Computed values

## Ag2ZnF8 in P21/c
DFT (r2SCAN) results
conduction-band effective mass at 29° from [101]: 0.71 m_e
conduction-band effective mass at 9° from [10−1]: 1.6 m_e

## Nb$_{6}$ErCsBr$_{18}$ in P-31c
r²SCAN+rVV10 results
conduction-band effective mass parallel to the ab plane: 15 m_e
effective electron mass in the c direction: 3.7 m_e

## GaC$_{3}$NH$_{12}$ in R3m
r²SCAN+rVV10 results
conduction-band effective mass parallel to the ab plane: 20 m_e
effective electron mass in the c direction: 0.82 m_e

## MnNa$_{2}$GeSe$_{4}$ in I-4
r²SCAN+rVV10 results
conduction-band effective mass parallel to the ab plane: 1.3 m_e
effective electron mass in the c direction: 1.8 m_e

## AcOAt in P4/nmm
r²SCAN+rVV10 results
conduction-band effective mass parallel to the ab plane: 0.24 m_e
effective electron mass in the c direction: 0.54 m_e

## Au$_{2}$CaF$_{12}$ in C2
r²SCAN+rVV10 results
conduction-band effective mass at 9° from [101]: 3.5 m_e
electron effective mass along b: 7.9 m_e
conduction-band effective mass at 26° from [10−1]: 15 m_e

## CrSr$_{3}$SbO$_{7}$ in I4mm
r²SCAN+U results
conduction-band effective mass parallel to the ab plane: 0.55 m_e
effective electron mass in the c direction: 0.80 m_e

## CeCrN2H in P4/mmm
DFT (r2SCAN) results
conduction-band effective mass parallel to the ab plane: 9.2 m_e
effective electron mass in the c direction: 0.28 m_e

## AlYGeO$_{5}$ in C2/c
DFT (r2SCAN) results
conduction-band effective mass at 9° from the c axis: 0.41 m_e
conduction-band effective mass 9° off the bc-plane normal: 0.47 m_e
electron effective mass along b: 0.51 m_e

## CuYOSe in P4/nmm
DFT (r2SCAN) results
conduction-band effective mass parallel to the ab plane: 0.26 m_e
effective electron mass in the c direction: 0.44 m_e

## Bi$_{2}$Po$_{2}$Se in R-3m
r²SCAN+rVV10 results
conduction-band effective mass parallel to the ab plane: 0.063 m_e
effective electron mass in the c direction: 0.062 m_e

## ordered Sr$_{0.5}$Ca$_{0.5}$At$_{2}$ in P2/m
r²SCAN+rVV10 results
electron effective mass along b: 0.25 m_e
conduction-band effective mass at 16° from the c axis: 0.33 m_e
conduction-band effective mass 16° off the bc-plane normal: 0.42 m_e

## Cs3PbZn2F9 in P-3m1
DFT (r2SCAN) results
conduction-band effective mass parallel to the ab plane: 0.53 m_e
effective electron mass in the c direction: 0.56 m_e

## RuInF$_{6}$ in C2/m
r²SCAN+rVV10 results
conduction-band effective mass at 5° from [10−1]: 25 m_e
electron effective mass along b: 47 m_e

## C$_{6}$H$_{14}$Cl$_{4}$N$_{4}$ in Pnnm
r²SCAN+rVV10 results
effective electron mass in the c direction: 7.2 m_e
electron effective mass along b: 17 m_e
a-axis electron effective mass: 26 m_e

## NdI2Br in C2/m
r²SCAN+rVV10 results
electron effective mass m$_{e}$* at 18° from a: 0.86 m_e
electron effective mass along b: 1.3 m_e
electron effective mass m$_{e}$* at 18° from the (001) normal: 1.5 m_e

## K$_{2}$MgWO$_{10}$P$_{2}$ in P4$_{1}$2$_{1}$2
DFT (r2SCAN) results
conduction-band effective mass parallel to the ab plane: 19 m_e
effective electron mass in the c direction: 12 m_e

## Ag$_{3}$CaF$_{6}$ in Cmmm
DFT (r2SCAN) results
electron effective mass along b: 10 m_e
a-axis electron effective mass: 11 m_e

## AlMgLiH$_{6}$ in P321
DFT (r2SCAN) results
conduction-band effective mass parallel to the ab plane: 0.56 m_e
effective electron mass in the c direction: 0.28 m_e

## Sn$_{2}$OF$_{2}$ in C2/m
r²SCAN+rVV10 results
electron effective mass m$_{e}$* at 11° from the (001) normal: 0.41 m_e
electron effective mass along b: 1.0 m_e
electron effective mass m$_{e}$* at 11° from a: 1.4 m_e

## TcNa$_{3}$Br$_{7}$ in Cm
r²SCAN+rVV10 results
electron effective mass along b: 8.0 m_e
conduction-band effective mass 5° off the bc-plane normal: 8.8 m_e
conduction-band effective mass at 5° from the c axis: 11 m_e

## Au3SbS3 in R3c
DFT (r2SCAN) results
conduction-band effective mass parallel to the ab plane: 0.41 m_e
effective electron mass in the c direction: 0.45 m_e

## AgTlSO$_{4}$ in P6$_{3}$
DFT (r2SCAN) results
conduction-band effective mass parallel to the ab plane: 0.99 m_e
effective electron mass in the c direction: 0.92 m_e

## Sr5FeTi4O15 in C2/m
r²SCAN+U results
electron effective mass m$_{e}$* at 15° from a: 3.7 m_e
electron effective mass along b: 24 m_e
electron effective mass m$_{e}$* at 15° from the (001) normal: 24 m_e

## C$_{16}$H$_{20}$NiO$_{10}$ in P-1
r²SCAN+rVV10 results
effective mass of electrons at an angle of 12° to the crystallographic b axis: 0.93 m_e
conduction-band effective mass 14° off the bc-plane normal: 1.3 m_e

## RbPSe$_{2}$S in Immm
r²SCAN+rVV10 results
a-axis electron effective mass: 0.53 m_e
effective electron mass in the c direction: 0.63 m_e
electron effective mass along b: 3.5 m_e

## CrIn$_{2}$F$_{5}$ in C2/m
r²SCAN+U+rVV10 results
effective electron mass in the c direction: 0.52 m_e
effective electron mass along a*: 10 m_e
electron effective mass along b: 11 m_e

## C10H6CaN4O4 in I41/amd
r²SCAN+rVV10 results
conduction-band effective mass parallel to the ab plane: 3.5 m_e
effective electron mass in the c direction: 11 m_e

## C$_{5}$H$_{5}$BrClN in Pca2$_{1}$
r²SCAN+rVV10 results
effective electron mass in the c direction: 3.3 m_e
electron effective mass along b: 6.8 m_e
a-axis electron effective mass: 14 m_e

## OsLi$_{2}$O$_{4}$ in P-1
DFT (r2SCAN) results
conduction-band effective mass at 11° from [1−1−1]: 4.9 m_e
conduction-band effective mass at 21° from [101]: 9.8 m_e
effective mass of electrons at an angle of 18° to the crystallographic b axis: 11 m_e

## Ca2FeWO6 in P-1
r²SCAN+U results
a-axis electron effective mass: 0.85 m_e
conduction-band effective mass at 3° from the c axis: 17 m_e
effective electron mass at 2° to the b* axis: 29 m_e

## B$_{3}$AsO$_{6}$ in C2/c
DFT (r2SCAN) results
effective electron mass in the c direction: 1.6 m_e
effective electron mass along a*: 1.7 m_e
electron effective mass along b: 2.6 m_e